DFT results

1. In2Al2AsSb3 (C2): DFT (r2SCAN) unit cell volume 485.3 Å³, number of atoms in the cell 16
2. Pt2CaB (P6222): DFT (r2SCAN) cell volume (Z = 3) 195.1 Å³
3. Li2La2Si3 (Cmcm): DFT (PBEsol) volume of the unit cell 567.9 Å³, number of atoms in the cell 28
4. Hg2Au5P6 (C2/m): r²SCAN+rVV10 cell volume V 520.8 Å³, number of formula units Z 2
5. Ag2NiPt6Fe3 (C2/m): DFT (PBE) unit cell volume (Z = 2) 356.8 Å³
6. ZnNaHSe (R-3m): DFT (r2SCAN) cell volume (hexagonal axes, 24 atoms) 438.0 Å³, volume per atom 18.25 Å³
7. Ru3Mo (Pm-3m): CHGNet 0.3.0 (machine-learned potential) volume of the conventional unit cell 57.56 Å³, number of formula units Z 1
8. matlockite-type BaFCl: DFT (PBE) unit cell volume (Z = 2) 141.1 Å³, volume per atom 23.52 Å³